Computed values

Within DFT (r2SCAN), CuNi2Sc4 in R-3m, No. 166 is found to have a convex hull distance ΔE_hull of 61 meV/atom, a crystal binding energy relative to isolated atoms of 4.48 eV/atom, a density of states at the Fermi energy of 0.70 per eV per atom, a bare linear specific-heat coefficient γb of 11.62 mJ/(mol K²) and a density of 4.82 g/cc.

Pr2Bi in I4/mmm was studied in r²SCAN+rVV10, where its convex hull distance ΔE_hull equals 0.0 meV/atom, its density of states at the Fermi energy equals 0.80 per eV per atom, its bare linear specific-heat coefficient γb equals 5.64 mJ/(mol K²), its density equals 8.34 g/cc, its total magnetization excluding 4f moments equals 0.79 μB per formula unit and its formation energy with SOC equals -0.849 eV/atom.

Within DFT (r2SCAN), Ni2Sn2Y in C2/m, No. 12 is found to have a convex hull distance ΔE_hull of 43 meV/atom, a crystal binding energy relative to isolated atoms of 4.46 eV/atom, a density of states at the Fermi energy of 0.64 per eV per atom, a bare linear specific-heat coefficient γb of 7.60 mJ/(mol K²), a density of 7.59 g/cc and a formation energy with SOC of -0.473 eV/atom.

Within DFT (r2SCAN), CuGeLa2 in P21/m, No. 11 is found to have a convex hull distance ΔE_hull of 71 meV/atom, a crystal binding energy relative to isolated atoms of 4.48 eV/atom, a density of states at the Fermi energy of 0.77 per eV per atom, a bare linear specific-heat coefficient γb of 7.28 mJ/(mol K²) and a density of 6.52 g/cc.

Within DFT (r2SCAN), Hf2N2Te in P-3m1, No. 164 is found to have a convex hull distance ΔE_hull of 13 meV/atom, a crystal binding energy relative to isolated atoms of 6.54 eV/atom, a density of states at the Fermi energy of 0.10 per eV per atom, a bare linear specific-heat coefficient γb of 1.15 mJ/(mol K²), a density of 10.41 g/cc and a formation energy with SOC of -1.623 eV/atom.

Al5Co2 in P63/mmc, No. 194 was studied in DFT (r2SCAN), where its convex hull distance ΔE_hull equals 0.0 meV/atom, its crystal binding energy relative to isolated atoms equals 4.32 eV/atom, its density of states at the Fermi energy equals 0.12 per eV per atom, its bare linear specific-heat coefficient γb equals 2.03 mJ/(mol K²) and its density equals 4.45 g/cc. Measurements on it find a density of 4.329 g/cm³ (X-ray).

LaFeC2 in Amm2 was studied in DFT (r2SCAN), where its convex hull distance ΔE_hull equals 29 meV/atom, its crystal binding energy relative to isolated atoms equals 6.17 eV/atom, its density of states at the Fermi energy equals 0.019 per eV per atom, its bare linear specific-heat coefficient γb equals 0.16 mJ/(mol K²) and its density equals 6.37 g/cc.

MgRuO4 in Pnc2 was studied in DFT (r2SCAN), where its convex hull distance ΔE_hull equals 76 meV/atom, its crystal binding energy relative to isolated atoms equals 4.80 eV/atom, its density of states at the Fermi energy equals 0.28 per eV per atom, its bare linear specific-heat coefficient γb equals 3.90 mJ/(mol K²) and its density equals 4.97 g/cc.

Within DFT (r2SCAN), CaPRhSr in Amm2, No. 38 is found to have a convex hull distance ΔE_hull of 90 meV/atom, a crystal binding energy relative to isolated atoms of 4.07 eV/atom, a density of states at the Fermi energy of 0.19 per eV per atom, a bare linear specific-heat coefficient γb of 1.84 mJ/(mol K²) and a density of 4.48 g/cc.

Within DFT (r2SCAN), NiRhSi2 in P4mm, No. 99 is found to have a convex hull distance ΔE_hull of 94 meV/atom, a crystal binding energy relative to isolated atoms of 5.42 eV/atom, a density of states at the Fermi energy of 0.30 per eV per atom, a bare linear specific-heat coefficient γb of 2.80 mJ/(mol K²) and a density of 7.30 g/cc.

Within DFT (r2SCAN), Al2Cu4Ti3 in P-3m1, No. 164 is found to have a convex hull distance ΔE_hull of 27 meV/atom, a crystal binding energy relative to isolated atoms of 4.38 eV/atom, a density of states at the Fermi energy of 0.32 per eV per atom, a bare linear specific-heat coefficient γb of 6.84 mJ/(mol K²) and a density of 5.99 g/cc.

FeCoGe4 in Cmmm was studied in DFT (r2SCAN), where its convex hull distance ΔE_hull equals 191 meV/atom, its crystal binding energy relative to isolated atoms equals 4.04 eV/atom, its density of states at the Fermi energy equals 0.20 per eV per atom, its bare linear specific-heat coefficient γb equals 2.88 mJ/(mol K²) and its density equals 6.76 g/cc.

Au2F8Rb in P-1, No. 2 was studied in DFT (r2SCAN), where its convex hull distance ΔE_hull equals 55 meV/atom, its crystal binding energy relative to isolated atoms equals 2.85 eV/atom, its density of states at the Fermi energy equals 0.24 per eV per atom, its bare linear specific-heat coefficient γb equals 6.2 mJ/(mol K²), its density equals 6.01 g/cc and its formation energy with SOC equals -1.552 eV/atom.

Ba5IrIn in C2/c was studied in DFT (r2SCAN), where its convex hull distance ΔE_hull equals 51 meV/atom, its crystal binding energy relative to isolated atoms equals 3.09 eV/atom, its density of states at the Fermi energy equals 0.74 per eV per atom, its bare linear specific-heat coefficient γb equals 12.18 mJ/(mol K²), its density equals 4.86 g/cc and its formation energy with SOC equals -0.252 eV/atom.

ZnNi2Te3 in P21/m was studied in r²SCAN+rVV10, where its convex hull distance ΔE_hull equals 109 meV/atom, its crystal binding energy relative to isolated atoms equals 3.38 eV/atom, its density of states at the Fermi energy equals 0.62 per eV per atom, its bare linear specific-heat coefficient γb equals 8.76 mJ/(mol K²), its density equals 7.24 g/cc and its formation energy with SOC equals -0.205 eV/atom.

Within DFT (r2SCAN), Hf2FeCo in Fm-3m is found to have a convex hull distance ΔE_hull of 24 meV/atom, a crystal binding energy relative to isolated atoms of 5.81 eV/atom, a density of states at the Fermi energy of 0.43 per eV per atom, a bare linear specific-heat coefficient γb of 4.04 mJ/(mol K²), a density of 12.49 g/cc and a formation energy with SOC of -0.290 eV/atom.